Simulation summary

AlBP2 (C2/m, No. 12) by rev-vdW-DF2 -> unit cell volume 252.2 Å³, number of atoms in the cell 16, volume per atom 15.76 Å³
Cu2Ti (Cmcm, No. 63) by r²SCAN -> unit-cell volume 157.3 Å³, number of atoms in the cell 12, volume per atom 13.11 Å³
ZnCdTe2 (R-3m, No. 166) by LDA -> unit cell volume (hexagonal axes) 293.3 Å³, number of formula units Z 3, volume per atom 24.44 Å³
FePd4Co2Pt2 (C2/m) by MACE-MPA-0 (machine-learned potential) -> cell volume (Z = 2) 258.2 Å³, volume per atom 14.34 Å³